Simulation summary

CaPb3 (space group Pm-3m)
functional: DFT (PBEsol)
unit cell volume (Z = 1): 115.2 Å³
volume per atom: 28.81 Å³